First-principles data

crystal	symmetry	case	method	result
Cr2PdRbO8	P-3, no. 147	-	HSE06	computed smallest direct band-gap energy E_g,dir 1.79 eV
BiY6Te5	C2/m, no. 12	-	r2SCAN+rVV10	optical absorption per unit volume of a small spherical particle in water between 400 and 700 nm 16 μm²/μm³; optical absorption per unit volume of a small spherical particle in water between 700 and 1350 nm 24 μm²/μm³
Sn2IrRhMg4	P-6m2, no. 187	-	r2SCAN	reflectivity at 450 nm 40 %; reflectivity at 550 nm 48 %; reflectivity at 633 nm 55 %; reflectivity at 650 nm 54 %
Mg3BaGe2	C2/m, no. 12	-	r2SCAN	modulus of rigidity (G) 32.6 GPa; elastic modulus 78.8 GPa; lateral contraction ratio ν 0.21; density 4.01 g/cc; incompressibility K 44.7 GPa; universal anisotropy index A^U 0.22
NiCe3Si3	Imm2, no. 44	-	r2SCAN	N(E_F) 1.09 per eV per atom
lithium gallium nitride (Li3GaN2)	Ia-3, no. 206	-	r2SCAN	static relative permittivity 10.7
In4Pt4Pd5	I4/m, no. 87	-	r2SCAN	DOS at the Fermi level (SOC included) 0.41 per eV per atom
AlGaSrSe4	P4/nbm, no. 125	at 300 K	r2SCAN+rVV10	intragrain lattice thermal conductivity along a for a grain size of 100 nm 1.5 W m-1 K-1; grain-interior phonon thermal conductivity parallel to b at 100 nm grain size 1.5 W m-1 K-1; lattice thermal conductivity along the c axis within a single 100 nm grain 3.1 W m-1 K-1
rocksalt scandium(III) nitride	-	-	r2SCAN	specific heat capacity at 300 K 0.648 J g⁻¹ K⁻¹
InMg4Ba	Cmcm, no. 63	-	r2SCAN	absolute value of the nuclear quadrupole coupling constant of indium 64.7 MHz; highest nuclear quadrupole resonance frequency of indium 10.7 MHz
BeCo2Ti	R-3m, no. 166	-	r2SCAN+DMFT at 600 K with a fixed double counting, paramagnetic	DMFT gap in the paramagnetic phase 0.0 eV; DMFT mass enhancement 1.34; Sommerfeld parameter γ per f.u. in dynamical mean-field theory (DMFT) 10.9 mJ/(mol K²); maximum instantaneous local moment along a single axis (DMFT) 1.62 μB; DMFT long-time local moment along one axis in the paramagnetic state, maximum over sites 0.21 μB
Cu3MoO3F3	R3	-	r2SCAN	average longitudinal optical (LO) phonon energy 33 meV